DFT results

Compound; Space group; Method; Result
K4Pa3USe8; R-3m; r2SCAN+rVV10; "per-atom electron population of the occupied U(5f) states 3.1; occupied U 5f band center relative to the Fermi level -0.88 eV; per-atom electron population of the occupied Se(4p) states 4.6; occupied Se 4p band center relative to the Fermi level -3.80 eV"
SnPo; R3m; r2SCAN+rVV10; "per-atom electron population of the occupied Sn(5s) states 1.9; occupied Sn 5s band center relative to the valence band maximum -6.59 eV; per-atom electron population of the occupied Sn(5p) states 2.1; occupied Sn 5p band center relative to the valence band maximum -3.17 eV; per-atom electron population of the occupied Po(6p) states 4.2; occupied Po 6p band center relative to the valence band maximum -2.86 eV"
ScNbGaC; P-6m2; DFT-r2SCAN; "per-atom electron population of the occupied Sc(3d) states 1.8; occupied Sc 3d band center relative to the Fermi level -2.07 eV; per-atom electron population of the occupied Nb(4d) states 4.0; occupied Nb 4d band center relative to the Fermi level -2.74 eV; per-atom electron population of the occupied Ga(4s) states 1.2; occupied Ga 4s band center relative to the Fermi level -5.69 eV"
calcium platinum aluminum boride (Ca2Pt6AlB); R-3m, no. 166; DFT-r2SCAN; "per-atom electron population of the occupied Pt(5d) states 9.1; occupied Pt 5d band center relative to the Fermi level -3.15 eV; per-atom electron population of the occupied Al(3p) states 2.4; occupied Al 3p band center relative to the Fermi level -3.58 eV; per-atom electron population of the occupied B(2p) states 2.7; occupied B 2p band center relative to the Fermi level -5.18 eV"
CaAu2ZnGa; I-4m2; DFT-r2SCAN; "per-atom electron population of the occupied Au(5d) states 9.7; occupied Au 5d band center relative to the Fermi level -5.10 eV; per-atom electron population of the occupied Zn(3d) states 10; occupied Zn 3d band center relative to the Fermi level -7.66 eV; per-atom electron population of the occupied Ga(4s) states 1.6; occupied Ga 4s band center relative to the Fermi level -6.36 eV"
LiVTe2; C2/m; DFT-r2SCAN; "per-atom electron population of the occupied V(3d) states 3.8; occupied V 3d band center relative to the Fermi level -1.52 eV; per-atom electron population of the occupied Te(5s) states 1.8; occupied Te 5s band center relative to the Fermi level -11.08 eV; per-atom electron population of the occupied Te(5p) states 4.7; occupied Te 5p band center relative to the Fermi level -2.71 eV"
S3Sc4Se; Cmmm, no. 65; DFT-r2SCAN; "per-atom electron population of the occupied Sc(3d) states 2.0; occupied Sc 3d band center relative to the Fermi level -3.49 eV; per-atom electron population of the occupied Se(4p) states 4.8; occupied Se 4p band center relative to the Fermi level -4.91 eV; per-atom electron population of the occupied S(3p) states 4.8; occupied S 3p band center relative to the Fermi level -5.69 eV"
NiPt2Au; P4mm; DFT-r2SCAN; "per-atom electron population of the occupied Ni(3d) states 8.7; occupied Ni 3d band center relative to the Fermi level -2.08 eV; per-atom electron population of the occupied Pt(5d) states 9.0; occupied Pt 5d band center relative to the Fermi level -3.28 eV; per-atom electron population of the occupied Au(5d) states 9.7; occupied Au 5d band center relative to the Fermi level -4.67 eV"
intermetallic Mg2Zn15Ga2; R-3m, no. 166; DFT-r2SCAN; "per-atom electron population of the occupied Zn(3d) states 10; occupied Zn 3d band center relative to the Fermi level -8.00 eV; per-atom electron population of the occupied Ga(4s) states 1.5; occupied Ga 4s band center relative to the Fermi level -6.46 eV; per-atom electron population of the occupied Ga(4p) states 3.2; occupied Ga 4p band center relative to the Fermi level -3.75 eV"
C18H6Ag2N14; P21/c, no. 14; r2SCAN+rVV10; "per-atom electron population of the occupied Ag(4d) states 9.8; occupied Ag 4d band center relative to the valence band maximum -1.94 eV; per-atom electron population of the occupied C(2p) states 2.4; occupied C 2p band center relative to the valence band maximum -5.95 eV; per-atom electron population of the occupied N(2p) states 3.4; occupied N 2p band center relative to the valence band maximum -4.53 eV"
amblygonite (AlFLiO4P); -; DFT-r2SCAN; "per-atom electron population of the occupied Al(3p) states 0.7; occupied Al 3p band center relative to the valence band maximum -5.59 eV; per-atom electron population of the occupied P(3p) states 1.1; occupied P 3p band center relative to the valence band maximum -5.24 eV; per-atom electron population of the occupied O(2p) states 5.1; occupied O 2p band center relative to the valence band maximum -2.81 eV"
strontium gold silicide (SrAu3Si2); C2/m, no. 12; DFT-r2SCAN; "per-atom electron population of the occupied Au(5d) states 9.6; occupied Au 5d band center relative to the Fermi level -5.10 eV; per-atom electron population of the occupied Si(3p) states 3.3; occupied Si 3p band center relative to the Fermi level -3.63 eV"